BLYP gives orthorhombic Br4CsCu2Li (I222) a unit cell volume of 550.8 Å³ and a number of formula units Z of 2.
r2SCAN meta-GGA gives RhAlSi6 (R-3) a unit cell volume (hexagonal axes, 24 atoms) of 387.8 Å³.
DFT-LDA gives triclinic AsBrCl5MgRb (P1) a conventional cell volume of 257.3 Å³ and a number of atoms in the cell of 9.
r2SCAN meta-GGA predicts that shandite-type Pb2Pd3Se2 has a unit cell volume (hexagonal axes, 21 atoms) of 456.5 Å³.
r2SCAN+U gives monoclinic Cs4Fe5O10 (C2) a conventional cell volume (38 atoms) of 712.1 Å³.
DFT (PBEsol) gives monoclinic Ir3Zn7 (C2/m) a unit cell volume of 269.4 Å³ and a number of atoms in the cell of 20.
r2SCAN meta-GGA predicts that orthorhombic NiPdSi2 (Pmc2_1) has a cell volume V of 106.7 Å³, a number of atoms in the cell of 8 and a volume per atom of 13.34 Å³.
HSE06 hybrid DFT gives CuCN (R3m) a unit cell volume (hexagonal axes, Z = 3) of 207.4 Å³ and a volume per atom of 23.04 Å³.
r2SCAN+U+rVV10 gives monoclinic AuCrF7 (C2/c) a unit-cell volume of 459.7 Å³, a number of formula units Z of 4 and a volume per atom of 12.77 Å³.
r2SCAN+rVV10 gives tetragonal O6SnTi2 (P4_2/mnm) a volume of the conventional unit cell of 196.0 Å³, a number of atoms in the cell of 18 and a volume per atom of 10.89 Å³.
HSE06 hybrid DFT gives orthorhombic Be2Cd2STe3 (Pmm2) a conventional cell volume (8 atoms) of 207.4 Å³.
PET-OMAD-S (machine-learned potential) gives tetragonal GaInN2 (P-4m2) a cell volume V of 53.38 Å³, a number of formula units Z of 1 and a volume per atom of 13.34 Å³.
DFT (PBE) predicts that vacancy-ordered double perovskite cesium tin(IV) iodide has a cell volume (Z = 4) of 1747 Å³.
r2SCAN meta-GGA gives orthorhombic AlCTa3 (Cmcm) a cell volume V (20 atoms) of 295.3 Å³ and a volume per atom of 14.76 Å³.
r2SCAN meta-GGA predicts that tetragonal Co (cobalt) (I4/mmm) (remark: doubtful: it relaxed to a cell whose proportions differ from the given one's by over 8%) has a unit-cell volume of 21.99 Å³ and a number of atoms in the cell of 2.
r2SCAN+U+rVV10 predicts that triclinic Cu2O6Pu (P-1) has a cell volume V of 211.0 Å³, a number of atoms in the cell of 18 and a volume per atom of 11.72 Å³.
WC gives tetragonal Hf2O8TiZr (I-42m) a unit cell volume of 260.1 Å³ and a number of formula units Z of 2.
r2SCAN meta-GGA predicts that triclinic GeO16Ti3Zr4 (P1) has a unit-cell volume (24 atoms) of 259.0 Å³ and a volume per atom of 10.79 Å³.
DFT-LDA predicts that simple cubic Bi (Pm-3m) has a cell volume V of 32.65 Å³ and a number of atoms in the cell of 1.
r2SCAN+rVV10 gives Mg2HgTe3 (P3m1) a volume of the unit cell of 203.1 Å³ and a number of formula units Z of 1.
PBE+D3(BJ) predicts that tetragonal FeS (iron(II) sulfide) (P4/nmm) has a cell volume V of 62.30 Å³, a number of formula units Z of 2 and a volume per atom of 15.58 Å³.
DFT (PBE) predicts that tetragonal BiKSr (P4/nmm) has a unit-cell volume (Z = 2) of 281.1 Å³ and a volume per atom of 46.85 Å³.
r2SCAN+D3(BJ) gives monoclinic HfSe5TaTeZr (Cm) a volume of the unit cell (18 atoms) of 453.7 Å³.
r2SCAN+U gives monoclinic O32OsW8Zn7 (P2) a unit cell volume of 526.6 Å³, a number of atoms in the cell of 48 and a volume per atom of 10.97 Å³.
HISS gives rhombohedral BaK2Mo2O8 (R-3m) a cell volume V (hexagonal axes, 39 atoms) of 674.0 Å³ and a volume per atom of 17.28 Å³.
HSE06 hybrid DFT gives rhombohedral CdF6Ir (R-3) a unit cell volume (hexagonal axes, Z = 3) of 363.6 Å³.
DFT (PBEsol) predicts that cubic GeY (F-43m) has a cell volume V of 266.5 Å³ and a number of formula units Z of 4.
r2SCAN meta-GGA predicts that Cd2Au3Si (R-3m) has a volume of the conventional unit cell (hexagonal axes) of 331.8 Å³ and a number of formula units Z of 3.
DFT (PBEsol) predicts that hexagonal SiSrZn (P6_3/mmc) has a cell volume V of 138.6 Å³ and a number of atoms in the cell of 6.
r2SCAN meta-GGA predicts that cubic RuSiTaTc (F-43m) has a volume of the conventional unit cell of 227.4 Å³ and a number of formula units Z of 4.
PBE+D3(BJ) gives hexagonal ReS8W3 (P-6m2) a unit cell volume (Z = 1) of 207.6 Å³.
PBE+D3(BJ) predicts that Bi4SSe3I4 (Pm) has a unit cell volume of 377.1 Å³ and a number of formula units Z of 1.